Simulation summary

1. HgBrI (Cmc21), at 2 GPa: r2SCAN+D3(BJ) atomic volume 32.1 A^3/atom
2. Sr2Ir2CuSi3 (Amm2): r2SCAN single-crystal elastic constant C11 222 GPa, single-crystal elastic constant C12 82.6 GPa, single-crystal elastic constant C13 63.6 GPa, single-crystal elastic constant C22 194 GPa, single-crystal elastic constant C23 68.2 GPa, single-crystal elastic constant C33 167 GPa
3. Sr2CaAl9 (R-3m): r2SCAN number of electrons in occupied 3p states per Al atom 2.4, aluminum 3p band centre (filled states only, Fermi level at zero) -3.25 eV
4. CuSn2Sb3 (010) surface (Cc), outermost layer Sb, subsurface CuSnSb: r2SCAN+rVV10 mean tensile surface stress (τ11 + τ22)/2 0.2 N/m